First-principles data

Li$_{5}$OsO$_{6}$ (space group C2/m, #12) by r²SCAN → stiffness coefficient c$_{44}$ 57.5 GPa, stiffness coefficient c$_{55}$ 59.3 GPa, stiffness coefficient c$_{66}$ 79.7 GPa, stiffness coefficient c$_{15}$ 23.5 GPa, stiffness coefficient c$_{25}$ -10.9 GPa, stiffness coefficient c$_{35}$ 4.0 GPa
La$_{2}$Ir$_{4}$CuSi$_{3}$ (space group P-4m2, #115) by r²SCAN → stiffness coefficient c$_{11}$ 238 GPa, stiffness coefficient c$_{12}$ 149 GPa, stiffness coefficient c$_{13}$ 135 GPa, stiffness coefficient c$_{33}$ 241 GPa, stiffness coefficient c$_{44}$ 62.5 GPa, stiffness coefficient c$_{66}$ 72.2 GPa
RbCrP$_{2}$O$_{7}$ (space group P2$_{1}$/c, #14) by r²SCAN+U → stiffness coefficient c$_{44}$ 33.1 GPa, stiffness coefficient c$_{55}$ 41.1 GPa, stiffness coefficient c$_{66}$ 77.3 GPa, stiffness coefficient c$_{15}$ 0.0 GPa, stiffness coefficient c$_{25}$ 6.1 GPa, stiffness coefficient c$_{35}$ -0.1 GPa
NbPdSi (space group Pnma, #62) by r²SCAN → stiffness coefficient c$_{44}$ 102 GPa, stiffness coefficient c$_{55}$ 92.7 GPa, stiffness coefficient c$_{66}$ 125 GPa
Sr$_{5}$YS$_{6}$ (space group C2/m, #12) by r²SCAN+rVV10 → stiffness coefficient c$_{11}$ 112 GPa, stiffness coefficient c$_{12}$ 30.1 GPa, stiffness coefficient c$_{13}$ 41.1 GPa, stiffness coefficient c$_{22}$ 112 GPa, stiffness coefficient c$_{23}$ 41.3 GPa, stiffness coefficient c$_{33}$ 100 GPa
C$_{13}$H$_{14}$O$_{3}$S$_{2}$ (space group P2$_{1}$, #4) by r²SCAN+rVV10 → stiffness coefficient c$_{11}$ 15.7 GPa, stiffness coefficient c$_{12}$ 6.3 GPa, stiffness coefficient c$_{13}$ 8.6 GPa, stiffness coefficient c$_{22}$ 15.2 GPa, stiffness coefficient c$_{23}$ 7.7 GPa, stiffness coefficient c$_{33}$ 18.9 GPa
Co$_{2}$RuAlC (space group P4/mmm, #123) by r²SCAN → stiffness coefficient c$_{11}$ 416 GPa, stiffness coefficient c$_{12}$ 141 GPa, stiffness coefficient c$_{13}$ 107 GPa, stiffness coefficient c$_{33}$ 531 GPa, stiffness coefficient c$_{44}$ 114 GPa, stiffness coefficient c$_{66}$ 111 GPa
Sm(NO$_{3}$)$_{3}$·6H$_{2}$O (space group P-1, #2) by r²SCAN+rVV10 → stiffness coefficient c$_{45}$ 1.3 GPa, stiffness coefficient c$_{46}$ 1.2 GPa, stiffness coefficient c$_{56}$ 0.5 GPa
Na2CaP2S6·8H2O (space group C2/c) by r²SCAN+rVV10 → stiffness coefficient c$_{44}$ 15.1 GPa, stiffness coefficient c$_{55}$ 18.3 GPa, stiffness coefficient c$_{66}$ 9.4 GPa, stiffness coefficient c$_{15}$ -7.2 GPa, stiffness coefficient c$_{25}$ 1.3 GPa, stiffness coefficient c$_{35}$ 7.3 GPa
C$_{10}$H$_{10}$F$_{2}$O$_{4}$S$_{2}$ (space group P-1, #2) by r²SCAN+rVV10 → stiffness coefficient c$_{24}$ -0.6 GPa, stiffness coefficient c$_{25}$ -0.2 GPa, stiffness coefficient c$_{26}$ 0.1 GPa, stiffness coefficient c$_{34}$ -0.8 GPa, stiffness coefficient c$_{35}$ 0.1 GPa, stiffness coefficient c$_{36}$ -0.5 GPa
C6H10MnN8O (space group P-1) by r²SCAN+rVV10 → stiffness coefficient c$_{44}$ 6.8 GPa, stiffness coefficient c$_{55}$ 11.0 GPa, stiffness coefficient c$_{66}$ 14.1 GPa, stiffness coefficient c$_{14}$ 0.1 GPa, stiffness coefficient c$_{15}$ -0.6 GPa, stiffness coefficient c$_{16}$ -1.8 GPa
SrIn$_{2}$(P$_{2}$O$_{7}$)$_{2}$ (space group C2/c, #15) by r²SCAN → stiffness coefficient c$_{46}$ -6.3 GPa
Cs2Mn3Te4 (space group Ibam) by r²SCAN+rVV10 → stiffness coefficient c$_{11}$ 37.8 GPa, stiffness coefficient c$_{12}$ 13.4 GPa, stiffness coefficient c$_{13}$ 14.7 GPa, stiffness coefficient c$_{22}$ 39.7 GPa, stiffness coefficient c$_{23}$ 16.2 GPa, stiffness coefficient c$_{33}$ 32.8 GPa
Ca2Ti3O8 (space group C2/m) by r²SCAN → stiffness coefficient c$_{11}$ 211 GPa, stiffness coefficient c$_{12}$ 65.3 GPa, stiffness coefficient c$_{13}$ 94.1 GPa, stiffness coefficient c$_{22}$ 254 GPa, stiffness coefficient c$_{23}$ 127 GPa, stiffness coefficient c$_{33}$ 248 GPa
Y6O (space group Pnma) by r²SCAN → stiffness coefficient c$_{44}$ 25.0 GPa, stiffness coefficient c$_{55}$ 26.8 GPa, stiffness coefficient c$_{66}$ 26.9 GPa
ordered SrSn$_{1.5}$Ge$_{0.5}$ (space group Pmm2, #25) by r²SCAN → stiffness coefficient c$_{11}$ 82.5 GPa, stiffness coefficient c$_{12}$ 17.9 GPa, stiffness coefficient c$_{13}$ 36.3 GPa, stiffness coefficient c$_{22}$ 53.7 GPa, stiffness coefficient c$_{23}$ 13.0 GPa, stiffness coefficient c$_{33}$ 74.8 GPa
Sn$_{2}$Ge$_{2}$O$_{7}$ (space group P-1, #2) by r²SCAN → stiffness coefficient c$_{45}$ -5.2 GPa, stiffness coefficient c$_{46}$ -4.0 GPa, stiffness coefficient c$_{56}$ -0.6 GPa
Eu2W3O12 (space group C2/c) by r²SCAN → stiffness coefficient c$_{44}$ 33.3 GPa, stiffness coefficient c$_{55}$ 25.0 GPa, stiffness coefficient c$_{66}$ 41.7 GPa, stiffness coefficient c$_{15}$ 3.7 GPa, stiffness coefficient c$_{25}$ 5.3 GPa, stiffness coefficient c$_{35}$ -12.2 GPa
BaSr$_{11}$Al$_{4}$O$_{16}$F$_{4}$ (space group P422, #89) by r²SCAN → stiffness coefficient c$_{11}$ 159 GPa, stiffness coefficient c$_{12}$ 63.4 GPa, stiffness coefficient c$_{13}$ 65.1 GPa, stiffness coefficient c$_{33}$ 205 GPa, stiffness coefficient c$_{44}$ 70.8 GPa, stiffness coefficient c$_{66}$ 60.2 GPa
C$_{14}$H$_{28}$Eu$_{2}$N$_{4}$O$_{24}$ (space group P-1, #2) by r²SCAN+rVV10 → stiffness coefficient c$_{24}$ 0.2 GPa, stiffness coefficient c$_{25}$ -1.7 GPa, stiffness coefficient c$_{26}$ 1.2 GPa, stiffness coefficient c$_{34}$ -0.9 GPa, stiffness coefficient c$_{35}$ -5.9 GPa, stiffness coefficient c$_{36}$ -1.1 GPa
Sr3Ag2In9 (space group Immm) by r²SCAN → stiffness coefficient c$_{11}$ 87.1 GPa, stiffness coefficient c$_{12}$ 41.1 GPa, stiffness coefficient c$_{13}$ 23.0 GPa, stiffness coefficient c$_{22}$ 70.2 GPa, stiffness coefficient c$_{23}$ 25.4 GPa, stiffness coefficient c$_{33}$ 82.7 GPa
C$_{15}$H$_{11}$NO$_{4}$ (space group P-1, #2) by r²SCAN+rVV10 → stiffness coefficient c$_{44}$ 8.8 GPa, stiffness coefficient c$_{55}$ 5.1 GPa, stiffness coefficient c$_{66}$ 7.6 GPa, stiffness coefficient c$_{14}$ -0.5 GPa, stiffness coefficient c$_{15}$ 0.4 GPa, stiffness coefficient c$_{16}$ -2.5 GPa
Sc$_{3}$Mg$_{3}$In$_{2}$ (space group Pm, #6) by r²SCAN → stiffness coefficient c$_{11}$ 130 GPa, stiffness coefficient c$_{12}$ 26.2 GPa, stiffness coefficient c$_{13}$ 26.4 GPa, stiffness coefficient c$_{22}$ 117 GPa, stiffness coefficient c$_{23}$ 35.5 GPa, stiffness coefficient c$_{33}$ 111 GPa
MgPd$_{4}$P$_{2}$ (space group Cmmm, #65) by r²SCAN → stiffness coefficient c$_{44}$ 38.1 GPa, stiffness coefficient c$_{55}$ 10.8 GPa, stiffness coefficient c$_{66}$ 52.4 GPa
Fe$_{2}$CoSi (space group Immm, #71) by r²SCAN → stiffness coefficient c$_{44}$ 59.9 GPa, stiffness coefficient c$_{55}$ 129 GPa, stiffness coefficient c$_{66}$ 172 GPa
ZrAg$_{5}$ (space group C2/m, #12) by r²SCAN → stiffness coefficient c$_{46}$ -12.5 GPa
Rb2Sb4S7 (space group P21/c) by r²SCAN+rVV10 → stiffness coefficient c$_{46}$ 4.0 GPa
Hf$_{2}$AlGe (space group P2$_{1}$/m, #11) by r²SCAN → stiffness coefficient c$_{44}$ 135 GPa, stiffness coefficient c$_{55}$ 62.3 GPa, stiffness coefficient c$_{66}$ 67.2 GPa, stiffness coefficient c$_{15}$ -16.2 GPa, stiffness coefficient c$_{25}$ 11.7 GPa, stiffness coefficient c$_{35}$ -14.7 GPa
Co$_{2}$(PO$_{4}$)Cl (space group C2/c, #15) by r²SCAN+U → stiffness coefficient c$_{46}$ 4.1 GPa
La$_{4}$Pt$_{3}$Au$_{5}$ (space group Pm, #6) by r²SCAN → stiffness coefficient c$_{44}$ 33.0 GPa, stiffness coefficient c$_{55}$ 20.1 GPa, stiffness coefficient c$_{66}$ 34.3 GPa, stiffness coefficient c$_{15}$ 0.2 GPa, stiffness coefficient c$_{25}$ -0.7 GPa, stiffness coefficient c$_{35}$ 0.5 GPa
C$_{10}$H$_{12}$S$_{4}$ (space group P-1, #2) by r²SCAN+rVV10 → stiffness coefficient c$_{44}$ 6.5 GPa, stiffness coefficient c$_{55}$ 16.4 GPa, stiffness coefficient c$_{66}$ 8.3 GPa, stiffness coefficient c$_{14}$ 0.6 GPa, stiffness coefficient c$_{15}$ 14.0 GPa, stiffness coefficient c$_{16}$ 1.0 GPa
PdV$_{2}$Se$_{2}$S$_{4}$ (space group C2/m, #12) by r²SCAN+rVV10 → stiffness coefficient c$_{44}$ 20.3 GPa, stiffness coefficient c$_{55}$ 18.3 GPa, stiffness coefficient c$_{66}$ 13.1 GPa, stiffness coefficient c$_{15}$ 1.4 GPa, stiffness coefficient c$_{25}$ 4.1 GPa, stiffness coefficient c$_{35}$ 23.4 GPa